{"formula": "Cs3NaZn2F8", "sg": "P-3m1", "xc": "r2SCAN", "valence-band separation E_v1 − E_v2 [eV]": 0.00}
{"formula": "zinc indium titanium oxide ZnIn2TiO6", "sg": "R3", "xc": "r2SCAN", "valence-band separation E_v1 − E_v2 [eV]": 0.00}
{"formula": "radium technetium oxide RaTc2O8", "sg": "C2/m", "xc": "r2SCAN", "valence-band separation E_v1 − E_v2 [eV]": 0.01}
{"formula": "praseodymium scandium sulfide PrScS3", "sg": "Pnma", "xc": "r2SCAN", "valence-band separation E_v1 − E_v2 [eV]": 0.04}